When CsK2AgS2 [#58] is calculated with r2SCAN+rVV10, the mean atomic volume is 31.3 A^3/atom.
We ran PBEsol+SOC on MgTaPt6 [P4/mmm] and found that its theoretical band gap Eg is 0.00 eV.
We ran r2SCAN meta-GGA on TiPdCu [Pnma] and found that its electronic density of states at the Fermi level N(EF) is 0.44 per eV per atom.
When ScCu4In [F-43m] is calculated with r2SCAN meta-GGA, the B0 is 128 GPa.
We ran r2SCAN meta-GGA on Ca2Si5N8 [#9] and found that its peak electromechanical coupling k² of the shear thickness mode is 0.1 %, its maximum clamped-film piezoelectric constant e31,f is 0.16 C m⁻² and its (e31,f²/ε)_max is 0.3 GPa.
When the (110) surface of TaCu3 [P4/mmm] is calculated with r2SCAN meta-GGA, the E_vac − EF is 4.47 eV.
Experiment gives Sn (γ) a work function of 4.38 eV (outgassed surface, photoelectric threshold). When the (110) body-centered tetragonal tin surface [#139] is calculated with r2SCAN meta-GGA, the E_vac − EF is 4.02 eV.
We ran r2SCAN meta-GGA on Sc2ZrZn3 [#123] and found that its average interband contribution to Im(ε) in the 800–2500 nm range is 21.